First-principles data

non-crystalline Si<sub>31.9</sub>Al<sub>10.1</sub>O<sub>16.2</sub>N<sub>41.8</sub> was studied in r²SCAN+rVV10 (remark: a learned potential made the glass), where its ρ equals 2.958 g/cm3, its Young's modulus equals 199.264 GPa, its mean coordination of the cations equals 4.036, its average bond distance equals 1.752 Å and its formation energy per atom equals -1.594 eV/atom. WSi<sub>2</sub>O<sub>6</sub> (C2/c, #15) was studied in r²SCAN+U, where its mass density equals 5.02 g/cm3 and its energy relative to competing phases equals 84 meV per atom. LaMgB<sub>5</sub>O<sub>10</sub> (P2<sub>1</sub>/c, #14) was studied in DFT (r2SCAN), where its mass density equals 3.94 g/cm3, its energy relative to competing phases equals -17 meV per atom and its E<sub>coh</sub> per atom equals 6.74 eV/atom. Cr<sub>4</sub>O<sub>5</sub>F<sub>2</sub> (C2/c, #15) was studied in r²SCAN+U+rVV10, where its mass density equals 4.74 g/cm3. Within r²SCAN+rVV10, amorphous Sn63Zn20Al17 oxide (remark: a learned potential made the glass) is found to have a ρ of 6.02 g/cm3. Ge7As6 (C2/m) was studied in DFT (r2SCAN), where its mass density equals 3.80 g/cm3, its energy relative to competing phases equals 27 meV per atom and its E<sub>coh</sub> per atom equals 3.44 eV/atom. Pt2AgGa (P4/mmm) was studied in DFT (r2SCAN), where its mass density equals 15.35 g/cm3, its energy relative to competing phases equals 85 meV per atom, its E<sub>coh</sub> per atom equals 4.62 eV/atom and its N(E<sub>F</sub>) equals 0.17 per eV per atom. FeN<sub>2</sub> (Pnnm, #58) was studied in DFT (r2SCAN), where its mass density equals 6.174 g/cm3, its mean nearest-neighbor separation equals 1.522 Å, its a-axis lattice constant equals 3.814 Å, its lattice parameter b equals 4.601 Å, its c equals 2.570 Å and its average bond length from Fe to its 6 closest atoms equals 1.949 Å. BiCuP2Se6 (P-31c) was studied in r²SCAN+rVV10, where its mass density equals 5.45 g/cm3. Within DFT (r2SCAN), ReAg<sub>63</sub>Al<sub>8</sub> (I4/mmm, #139) is found to have a mass density of 9.78 g/cm3, an energy relative to competing phases of 42 meV per atom, an E<sub>coh</sub> per atom of 3.02 eV/atom and a N(E<sub>F</sub>) of 0.30 per eV per atom. non-crystalline B<sub>24.2</sub>Al<sub>19</sub>O<sub>40.9</sub>N<sub>15.9</sub> was studied in r²SCAN+rVV10 (remark: a learned potential made the glass), where its ρ equals 2.512 g/cm3, its Young's modulus equals 114 GPa, its mean coordination of the cations equals 3.66, its average bond distance equals 1.640 Å and its formation energy per atom equals -2.28 eV/atom. SrScRhS4 (R3m) was studied in DFT (r2SCAN), where its mass density equals 4.09 g/cm3, its energy relative to competing phases equals 200 meV per atom and its E<sub>coh</sub> per atom equals 4.83 eV/atom. non-crystalline germanium-silicon-selenium-sulfur (6 at.% Ge, 8 at.% Si, 72 at.% Se and 14 at.% S) was studied in r²SCAN+rVV10 (remark: a learned potential made the glass), where its ρ equals 3.728 g/cm3, its Young's modulus equals 10.665 GPa, its mean number of nearest neighbours equals 2.280, its average bond distance equals 2.307 Å and its formation energy per atom equals -0.105 eV/atom. Within r²SCAN+U, LiLa<sub>2</sub>FeO<sub>6</sub> (R-3, #148) is found to have a mass density of 6.43 g/cm3 and an energy relative to competing phases of -28 meV per atom. Within DFT (r2SCAN), PbPd6Bi (P4/mmm) is found to have a mass density of 12.84 g/cm3, a mean nearest-neighbor separation of 2.881 Å, an a-axis lattice constant of 4.091 Å, a c of 8.149 Å and an average of the 12 shortest interatomic distances from the Pb site of 2.882 Å. Within DFT-PBEsol, MgPb3Se4 (P-43m) is found to have a mass density of 5.630 g/cm3, a mean nearest-neighbor separation of 2.730 Å, an a-axis lattice constant of 6.571 Å and an average of the 4 shortest interatomic distances from the Pb site of 2.932 Å.